Computed values

PBE+U run on Ag2Mn2OF6 (Fd-3m) finished: unit cell volume (Z = 8) = 1221 Å³
r2SCAN+D3(BJ) run on K2NiF4-type Rb2MgF4 finished: unit cell volume (14 atoms) = 221.8 Å³, volume per atom = 15.84 Å³
DFT-r2SCAN run on Zr3Si5C8 (P3m1) finished: cell volume V = 201.1 Å³, number of atoms in the cell = 16, volume per atom = 12.57 Å³
MACE-MPA-0+D3(BJ) (machine-learned potential) run on C2N2Te (Cmce) (remark: doubtful: it relaxed to a cell whose proportions differ from the given one's by over 8%) finished: conventional cell volume (40 atoms) = 985.8 Å³